Simulation summary

WCrPt6 intermetallic [No. 123] / r²SCAN / reflectivity (450 nm): 63 % / reflectivity (550 nm): 60 % / reflectivity (633 nm): 60 % / reflectivity (650 nm): 60 %
magnesium gold aluminum germanide MgAuAl4Ge2 [No. 166] / r²SCAN / reflectivity (450 nm): 50 % / reflectivity (550 nm): 46 % / reflectivity (633 nm): 42 % / reflectivity (650 nm): 41 %
Sn2La6NF [No. 225] / r²SCAN+rVV10 / reflectivity (450 nm): 42 % / reflectivity (550 nm): 48 % / reflectivity (633 nm): 52 % / reflectivity (650 nm): 51 %
ScHfNb [P4/nmm] / r²SCAN / reflectivity (450 nm): 46 % / reflectivity (550 nm): 50 % / reflectivity (633 nm): 56 % / reflectivity (650 nm): 57 %